ScIn(BO3)2 [R-3], B vacancy, in the growth that favours it most by r2SCAN with HSE06 band edges => formation energy at the VBM for charge state +3 1.47 eV, formation energy at the VBM for charge state +2 1.31 eV, formation energy at the VBM for charge state +1 2.52 eV, formation energy at the VBM for charge state 0 5.15 eV, formation energy at the VBM for charge state -1 7.54 eV, formation energy at the VBM for charge state -2 10.29 eV
La5Co4 [C2/m] by DFT (r2SCAN) => DOS(EF) 0.75 per eV per atom